Computed values

compound	space group	system	functional	E(ε) − E(0) [meV per atom]	mean in-plane normal stress in the tension-positive convention [GPa]
barium trisulfide	P-421m, tetragonal	ε_biax = -3% in the (110) plane, all other strains zero	PBEsol	15.54	-3.689
Sc3In2N5	I4/mmm, tetragonal	(001)-plane biaxial strain: +1.5%	PBE	5.257	4.465
lithium fluoride	-	(111)-plane biaxial strain: +0.5%	PBE	0.234	0.867
HfTiNi2Sn2	Pmn21	+4.5% biaxial strain in the (100) plane, other dimensions held	PET-MAD-S 1.6 (machine-learned potential)	57.85	10.46